Simulation summary

| Compound | Symmetry | System | Theory | Lattice constant a [Å] | Lattice constant c [Å] | Mean distance from the doped site to its 9 nearest neighbours [Å] | Change in volume per atom [%] |
|---|---|---|---|---|---|---|---|
| ScTaGa | P4/nmm, #129 | substitutional tin on the gallium site, 1 out of 8 | DFT (r2SCAN) | 3.952 | 7.543 | 2.924 | 1.552 |